With r2SCAN+rVV10, we obtain for BN(100) (F-43m) grown on LaSeF(10-10) (P6₃/mmc) a work per unit area to separate the interface into two free surfaces of 1.37 J m-2, a d_min (film–substrate) of 1.45 Å and an interface dipole barrier of 2.35 eV.
Calculations on TaRu(101) (P4/mmm) grown on TiSi₂(111) (Fddd) with r2SCAN+rVV10 yield a work per unit area to separate the interface into two free surfaces of 3.83 J m-2, a d_min (film–substrate) of 2.29 Å and a contact potential difference Φ(TaRu) − Φ(TiSi₂) of 0.09 eV.
Calculations on Al₉Ir₃Gd₂ in Cmcm with r2SCAN yield a d ln M/d ln V of 0.08 and a bulk modulus −V(∂P/∂V) of 137 GPa.
Calculations on iridium sesquisulfide in R-3c with r2SCAN yield a frequency of the strongest IR mode of 398 cm-1, an intensity of the strongest IR band of 207 km/mol, a total intensity of the IR-active modes of 487 km/mol and an ωLO,max of 404 cm-1.
With HSE06, we obtain for the (010) facet of beta-copper(I) gallium oxide (O termination above CuGa, from the bulk band edges) a surface ionization potential (IP) of 6.69 eV.
With vdW-DF-cx, we obtain for NbCr₂TiO₈ in C222 (at a pressure of 3 GPa) a density of electronic states g(E) within roughly 0.4 eV on either side of the Fermi level of 0.284 states/eV per atom, a near-EF spin polarization of 98.48 % and a highest spin magnetic moment among all atomic sites of 2.329 Bohr magnetons.
Calculations on CrLiCs₂I₆ in P-3m1 with r2SCAN+rVV10 yield a highest spin magnetic moment among all atomic sites of 3.195 Bohr magnetons.
With r2SCAN, we obtain for Sr2Rh2Ir in Immm a number of electrons in occupied 4d states per Rh atom of 8.5, a mean energy of the filled rhodium 4d states measured from the Fermi level of -2.45 eV, a number of electrons in occupied 5d states per Ir atom of 8.2 and a mean energy of the filled iridium 5d states measured from the Fermi level of -2.38 eV.
Calculations on Zr4CoAu in P4/mcc with r2SCAN (remark: metallic, and in good metals electrons carry most of the heat) yield a B/G of 4.83, a P-wave velocity VP of 4.25 km/s, a transverse speed of sound of 1.71 km/s, an average speed of sound of 1.94 km/s, a Debye temperature TD of 213 K and a lower limit of lattice thermal conductivity of 0.58 W/mK.
With r2SCAN+rVV10 shifted to the HSE06 gap, we obtain for C₂₉H₃₂N₄O₄ in I-4 a real part of the refractive index at 589 nm with the electric field perpendicular to c of 1.75 and a refractive index at 589 nm for light polarized along c of 1.85.
With r2SCAN+rVV10, we obtain for Ga₃CsI₈ in C2/m an avg. Bader charge (Cs) of 0.86 e, an avg. Bader charge (Ga) of 0.90 e and an avg. Bader charge (I) of -0.45 e.
Calculations on ordered Si₀.₃Ge₀.₇ in R3m (under biaxial strain of -2% in the (0001) plane) with GAM yield a calculated bandgap energy of 0.45 eV.
With r2SCAN+rVV10, we obtain for the (011) facet of Ba₃Sb₄O in P2₁/c (Sb termination above Sb) a workfunction of 4.22 eV.
With PBEsol, we obtain for Rh₃YSi₂ in P6/mmm a density of electronic states g(E) within roughly 0.2 eV on either side of the Fermi level of 0.289 states/eV per atom.
Calculations on ordered GeS₀.₅Te₀.₅ in R3m (under biaxial strain of -1.5% in the (0001) plane) with optB88-vdW yield an elastic strain energy of 3.109 meV atom⁻¹ and a mean in-plane normal stress in the tension-positive convention of -1.287 GPa.
Calculations on Cs₃CdNO₃I₄ in Pnma with r2SCAN + spin-orbit coupling yield a spin splitting of the valence band of 0.00 meV, a valence-band linear Rashba/Dresselhaus spin-splitting coefficient of 0.00 eV Å, an energy separation of the spin-split conduction bands of 0.00 meV and a spin-splitting strength α in the conduction band of 0.00 eV Å.